Computed values

* C₂H₃K₂O₅P (#14): r2SCAN+rVV10 elastic stiffness constant C44 15.3 GPa, elastic stiffness constant C55 13.1 GPa, elastic stiffness constant C66 12.9 GPa, elastic stiffness constant C15 -3.9 GPa, elastic stiffness constant C25 2.4 GPa, elastic stiffness constant C35 -3.8 GPa
* Bi₂MnFeO₆ (bismuth manganese iron oxide) (#1): r2SCAN+U elastic stiffness constant C44 66.3 GPa, elastic stiffness constant C55 59.2 GPa, elastic stiffness constant C66 54.9 GPa, elastic stiffness constant C14 -23.8 GPa, elastic stiffness constant C15 -4.7 GPa, elastic stiffness constant C16 14.1 GPa
* Sc₂HfZr₆ intermetallic (#12): r2SCAN elastic stiffness constant C46 5.2 GPa
* Mg₂MnAl₃ intermetallic (#63): r2SCAN elastic stiffness constant C11 143 GPa, elastic stiffness constant C12 41.1 GPa, elastic stiffness constant C13 37.1 GPa, elastic stiffness constant C22 145 GPa, elastic stiffness constant C23 17.5 GPa, elastic stiffness constant C33 157 GPa
* Co1 Ge1 Na2 O4 (#7): r2SCAN+U and HSE06 elastic stiffness constant C11 103 GPa, elastic stiffness constant C12 42.9 GPa, elastic stiffness constant C13 66.7 GPa, elastic stiffness constant C22 109 GPa, elastic stiffness constant C23 80.7 GPa, elastic stiffness constant C33 121 GPa
* Mg₃IrPd₂Sn₃ intermetallic (#189): r2SCAN elastic stiffness constant C11 154 GPa, elastic stiffness constant C12 94.6 GPa, elastic stiffness constant C13 70.7 GPa, elastic stiffness constant C33 112 GPa, elastic stiffness constant C44 13.5 GPa
* Ir1 S2 Se1 Y4 (#10): r2SCAN elastic stiffness constant C46 16.3 GPa
* NaMgRhF₆ (sodium magnesium rhodium fluoride) (#163): r2SCAN elastic stiffness constant C11 108 GPa, elastic stiffness constant C12 47.6 GPa, elastic stiffness constant C13 32.0 GPa, elastic stiffness constant C33 43.8 GPa, elastic stiffness constant C44 24.4 GPa, elastic stiffness constant C15 2.9 GPa
* NaLi₂Cu₂O₄ (sodium lithium copper oxide) (#12): r2SCAN elastic stiffness constant C44 32.9 GPa, elastic stiffness constant C55 34.0 GPa, elastic stiffness constant C66 61.9 GPa, elastic stiffness constant C15 -34.2 GPa, elastic stiffness constant C25 -15.4 GPa, elastic stiffness constant C35 -13.3 GPa
* Cu1 O1 P1 Th1 (#129): r2SCAN elastic stiffness constant C11 286 GPa, elastic stiffness constant C12 74.6 GPa, elastic stiffness constant C13 101 GPa, elastic stiffness constant C33 196 GPa, elastic stiffness constant C44 85.8 GPa, elastic stiffness constant C66 76.2 GPa
* LiC₅H₃O₂N₄·2H₂O (#1): r2SCAN+rVV10 elastic stiffness constant C45 -7.9 GPa, elastic stiffness constant C46 1.6 GPa, elastic stiffness constant C56 1.1 GPa
* Ca₅Al₂N₄ (calcium aluminum nitride) (#64): r2SCAN elastic stiffness constant C44 50.5 GPa, elastic stiffness constant C55 55.9 GPa, elastic stiffness constant C66 51.2 GPa